hexagonal BaMnO3 (space group P6_3cm, hexagonal), temperature: 300 by Boltzmann equation in r2SCAN -> mean relative phonon linewidth at 300 K (r2SCAN) 2.5 %, fraction of the phonon thermal conductivity carried by interband tunneling at 300 K (r2SCAN BTE) 6.34 %